Simulation summary

Formula, Symmetry, Theory, Phonon free energy F_ph(50 K) [meV atom⁻¹], Phonon free energy F_ph(100 K) [meV atom⁻¹], Phonon free energy F_ph(200 K) [meV atom⁻¹], Phonon free energy F_ph(298 K) [meV atom⁻¹], Phonon free energy F_ph(600 K) [meV atom⁻¹], Phonon free energy F_ph(1000 K) [meV atom⁻¹]
tetragonal Zr2Fe, -, r²SCAN, 25, 20, -2, -35, -181, -435
In2S3, "R-3, rhombohedral", r²SCAN, 34, 30, 11, -18, -149, -382
Nd2MoO4(SeO3)2, "P-1, triclinic", r²SCAN, 66, 64, 53, 34, -60, -239
LaHICl, P63mc, r2SCAN+rVV10, 59, 55, 36, 8, -115, -333